Simulation summary

crystal  space group  system  method  result
B20 RuGe  P213  at 300 K  r2SCAN  cubic forces at classical thermal displacements percent of harmonic 14; four phonon percent of heat carrying phonons scattering 4; tunnelling percent of conductivity 2
Sr2NiRh3Sn4  P-4m2  -  r2SCAN  theoretical band gap 0.00 eV
La4ThP5  I4/m  -  r²SCAN+rVV10  permittivity at 633 nm (ε1) 9.6; permittivity at 633 nm (ε2) 7.9
K2TlBr3  Immm  -  PET-OMat-S (machine-learned potential)  bulk modulus 14 GPa